First-principles data

We ran DFT (r2SCAN) on SrAu6Si (R-3m) and found that its Im ε_inter at ħω = 3 eV is 9.4 and its Im ε_inter at ħω = 5 eV is 4.8.
We ran DFT (r2SCAN) on La2PtGa8 (P4/mmm) and found that its Im ε_inter at ħω = 3 eV is 9.3 and its Im ε_inter at ħω = 5 eV is 8.3.
We ran DFT (r2SCAN) on the Sr-Zn-In compound SrZn2In5 (#71) and found that its Im ε_inter at ħω = 3 eV is 11 and its Im ε_inter at ħω = 5 eV is 2.2.
When calcium indium germanide (Ca4In3Ge) (#25) is calculated with DFT (r2SCAN), the Im ε_inter at ħω = 3 eV is 9.7 and the Im ε_inter at ħω = 5 eV is 5.9.